Computed values

Compound, Space group, Theory, Result
FeSr2F6, "P21/c, monoclinic", r²SCAN+U, C44 29.4 GPa; C55 21.3 GPa; C66 30.4 GPa; C15 -0.4 GPa; C25 -0.8 GPa; C35 7.6 GPa
Ta5Sb4, "I4/m, tetragonal", r2SCAN, C16 7.2 GPa
SnHf3Sr4O12, "P-1, triclinic", r2SCAN, C24 1.7 GPa; C25 -0.1 GPa; C26 0.3 GPa; C34 2.0 GPa; C35 0.0 GPa; C36 -1.1 GPa
RhTe (rhodium monotelluride), "P21/c, monoclinic", r2SCAN, C11 173 GPa; C12 86.8 GPa; C13 83.8 GPa; C22 192 GPa; C23 77.4 GPa; C33 154 GPa